Calculated properties

* monoclinic CmI2Cl (space group #12): r2SCAN+rVV10 Cm 6d orbital occupancy per atom 1.8, Cm 5f orbital occupancy per atom 7.1, center of gravity of occupied Cm 5f states relative to the valence band edge Ev -2.47 eV, n(I 5p) per atom summed over filled states 5.2, I 5p-band center vs. VBM (occupied states) -1.27 eV, n(Cl 3p) per atom summed over filled states 5.3
* orthorhombic BiCuO2 (space group #71): r2SCAN meta-GGA frequency of the strongest IR mode 270 cm^-1, absolute infrared intensity of the most intense band 904 km/mol, total IR intensity 2465 km/mol, maximum polar LO phonon wavenumber 692 cm^-1
* monoclinic CaMgTi2O6 (space group #15): r2SCAN meta-GGA n(Ti 3d) per atom summed over filled states 2.0, Ti 3d-band center vs. VBM (occupied states) -2.54 eV, n(O 2p) per atom summed over filled states 5.1, O 2p-band center vs. VBM (occupied states) -1.73 eV
* Li5NBr2 (space group Immm): r2SCAN meta-GGA B/G 1.58, longitudinal sound velocity 4.56 km s⁻¹, transverse elastic wave velocity vt 2.67 km s⁻¹, average acoustic velocity 2.96 km s⁻¹, θD 341 K, minimum phonon thermal conductivity 0.83 W/m·K